First-principles data

| Compound | Space group | Method | Result |
|---|---|---|---|
| rock-salt magnesium telluride | - | GGA-PBEsol | unit cell volume 206.0 Å³; number of formula units Z 4 |
| BO₄Ta | F-43m | SCAN | unit cell volume (Z = 4) 435.5 Å³ |
| Pb₃SeTe₅Zn₃ | P2/m | GGA-PBEsol | unit cell volume (12 atoms) 324.9 Å³; volume per atom 27.07 Å³ |
| CRe₂ | P6₃/mmc | rev-vdW-DF2 | unit cell volume (Z = 2) 69.48 Å³ |